Simulation summary

| Compound | Symmetry | Method | Remark | Result |
|---|---|---|---|---|
| Cu2AlGaBr8 | No. 5 | PET-OMat-S (machine-learned potential) | - | conventional cell volume 778.5 Å³; number of formula units Z 2 |
| AgCuAl3 | No. 156 | PET-OMat-S (machine-learned potential) | - | conventional cell volume 82.81 Å³; number of formula units Z 1; volume per atom 16.56 Å³ |
| B3N2P | No. 194 | GFN1-xTB (tight binding) | doubtful: it relaxed to a cell whose proportions differ from the given one's by over 8% | conventional cell volume 130.2 Å³; number of formula units Z 2; volume per atom 10.85 Å³ |
| PuP2IO8 | No. 12 | r2SCAN+U | - | conventional cell volume 462.7 Å³; number of formula units Z 2 |
| TiBN2 | No. 4 | r²SCAN | - | conventional cell volume 798.4 Å³; number of atoms in the cell 80; volume per atom 9.980 Å³ |
| WC | P63/mmc | MACE-MPA-0 (machine-learned potential) | - | conventional cell volume 41.72 Å³; number of atoms in the cell 4 |
| ZnSiSe | No. 156 | OFR2 | - | conventional cell volume 54.13 Å³; number of atoms in the cell 3 |
| PrMg2PdZn2 | No. 38 | r²SCAN | - | conventional cell volume (12 atoms) 238.2 Å³ |